First-principles data

Formula; Symmetry; Functional; Result
B2 KI; -; DFT-PBE; unit cell volume (Z = 1) 82.00 Å³
ScAlN2; R-3m; PET-OMat-S+D3(BJ) (machine-learned potential); "unit cell volume (hexagonal axes) 233.3 Å³; number of atoms in the cell 24; volume per atom 9.722 Å³"
MgCd(SeCN)4; P-1, #2; DFT-r2SCAN; "unit cell volume 294.3 Å³; number of formula units Z 1"
Ni2W3; Immm, #71; AM05; unit cell volume (10 atoms) 136.1 Å³
Zn3Cd2S2Te3; Cm, #8; Stillinger-Weber (force field); "unit cell volume 535.0 Å³; number of formula units Z 2"
Hf2TaNbC4; Pmm2, #25; DFT (LDA); "unit cell volume 90.97 Å³; number of formula units Z 1"
MgVS2; R-3m, #166; DFT-r2SCAN; "unit cell volume (hexagonal axes) 202.3 Å³; number of formula units Z 3"
Pt3O4; Pm-3n, #223; SOGGA; "unit cell volume 172.3 Å³; number of atoms in the cell 14"
TiNbGe; P4/nmm, #129; PET-OMAD-S (machine-learned potential); "unit cell volume 96.20 Å³; number of formula units Z 2"
ScZrAl; P63/mmc, #194; DFT-r2SCAN; "unit cell volume 125.2 Å³; number of atoms in the cell 6"
BaSr11Co6Si12O42; P1, #1; r2SCAN+U; "unit cell volume 1009 Å³; number of formula units Z 1"
Sn7Ge7Si2; P3m1; SevenNet-l3i5 (machine-learned potential); "unit cell volume 453.0 Å³; number of formula units Z 1; volume per atom 28.31 Å³"